Computed values

- η-AuSn4 (Ccce): PBE cell volume 527.2 Å³, number of formula units Z 4, volume per atom 26.36 Å³
- FeSi-type OsSi (P213): PBEsol unit cell volume (8 atoms) 107.2 Å³, volume per atom 13.41 Å³
- Ba4P2S (Fd-3m): r2SCAN volume of the unit cell 2373 Å³, number of atoms in the cell 56, volume per atom 42.38 Å³
- orthorhombic Zr2VSi2Ge (Cmmm): HSE06 cell volume V 199.5 Å³, number of atoms in the cell 12
- orthorhombic Y2OSe2 (Pnma): r2SCAN volume of the unit cell (20 atoms) 440.2 Å³
- Ag2HfBr5Cl (Cm): HSE06+D3 volume of the unit cell 535.3 Å³, number of formula units Z 2
- monoclinic Al3B5As8 (Pm): PBEsol unit cell volume (Z = 1) 260.3 Å³, volume per atom 16.27 Å³
- Fe3Sn (Pm-3m): PBE cell volume V (4 atoms) 55.38 Å³
- orthorhombic HgSe (Cmc21): vdW-DF2 volume of the unit cell 273.8 Å³, number of atoms in the cell 8
- tetragonal PrCrO4 (I41/amd): r²SCAN+U unit cell volume 351.4 Å³, number of formula units Z 4
- tetragonal BaMgTiSe4 (P4/nbm): r²SCAN+SOC cell volume V (14 atoms) 442.4 Å³
- rhombohedral TlFe(CO3)2 (R-3c): r2SCAN volume of the unit cell (hexagonal axes) 774.6 Å³, number of formula units Z 6